With PET-OMat-S (machine-learned potential), we obtain for Ru2NbTi (Fm-3m, no. 225) a unit-cell volume (16 atoms) of 246.2 Å³ and a volume per atom of 15.38 Å³.
Calculations on AuAgBr4 (C2/c, no. 15) with HSE06+D3(BJ) yield a cell volume V (Z = 4) of 649.2 Å³.